Simulation summary

| Formula | Symmetry | System | Theory | Result |
|---|---|---|---|---|
| CuAlSSe | I-42d, no. 122 | randomly mixed alloy | HSE06 | gap from the valence-band maximum to the conduction-band edge at zone-boundary k = (0, 0, 1) 3.03 eV |
| ScSbTe | I4/mmm | - | r2SCAN+rVV10 | bulk modulus B0 70 GPa |
| CaCuP | P63/mmc | Sm on Ca's site, in the growth that favours it most | r2SCAN with HSE06 band edges | energy of defect formation with the Fermi level at the gap centre 0.77 eV |
| YNi₂Ge₂ | I4/mmm, no. 139 | - | r²SCAN | elastic tensor component C11 220 GPa; elastic tensor component C12 65.0 GPa; elastic tensor component C13 99.4 GPa; elastic tensor component C33 200 GPa; elastic tensor component C44 58.6 GPa; elastic tensor component C66 40.7 GPa |